When AgCuCa2 (Amm2, orthorhombic) is calculated with r2SCAN, the Cu-site Vzz is -2.65 ×10²¹ V/m², the asymmetry parameter of the electric field gradient at Cu is 0.87, the modulus of the copper nuclear quadrupole coupling e²Qq/h is 14.1 MHz, the highest ν_NQR(Cu) is 7.89 MHz, the Ag-site Vzz is 5.64 ×10²¹ V/m² and the asymmetry parameter of the electric field gradient at Ag is 0.93.
We ran r2SCAN on SnAlGa5 (P4/mmm, tetragonal) and found that its Al-site Vzz is -0.44 ×10²¹ V/m², its asymmetry parameter of the electric field gradient at Al is 0.00, its modulus of the aluminum nuclear quadrupole coupling e²Qq/h is 1.56 MHz, its highest ν_NQR(Al) is 0.469 MHz, its Sn-site Vzz is -1.98 ×10²¹ V/m² and its asymmetry parameter of the electric field gradient at Sn is 0.00.
We ran r2SCAN on Y5Mg4Ru4 (I4/m) and found that its Mg-site Vzz is 1.53 ×10²¹ V/m², its asymmetry parameter of the electric field gradient at Mg is 0.67, its modulus of the magnesium nuclear quadrupole coupling e²Qq/h is 7.38 MHz, its highest ν_NQR(Mg) is 2.06 MHz, its Ru-site Vzz is -1.03 ×10²¹ V/m² and its asymmetry parameter of the electric field gradient at Ru is 0.87.
When ZnAu8 (I4/mmm, tetragonal) is calculated with r2SCAN, the Zn-site Vzz is -0.55 ×10²¹ V/m², the asymmetry parameter of the electric field gradient at Zn is 0.00, the modulus of the zinc nuclear quadrupole coupling e²Qq/h is 1.61 MHz and the highest ν_NQR(Zn) is 0.482 MHz.